compound  space group  theory  minimum optical phonon frequency ω_min at the Γ point (imaginary modes negative) [cm^-1]  mean linear expansion coefficient α at 300 K [×10⁻⁶ K⁻¹]  linear thermal expansivity normal to the c-axis at 300 K [×10⁻⁶ K⁻¹]  c-axis coefficient of thermal expansion (CTE) at 300 K [×10⁻⁶ K⁻¹]  macroscopic Grüneisen parameter at 300 K  constant-pressure heat capacity (Cp) at 300 K [J/(mol K)]
AgSrO2  No. 123  r2SCAN  98.84  15.18  9.107  27.32  1.758  91.36